Formula & Space group & Method & Result \\
\hline
C8H9N3 & P21/c & HSE06 & computed direct gap E$_{g}$^dir 3.82 eV; computed energy gap including spin-orbit interaction 3.81 eV \\
Ge$_{7}$Si & #6 & HSE06 & computed direct gap E$_{g}$^dir 0.97 eV \\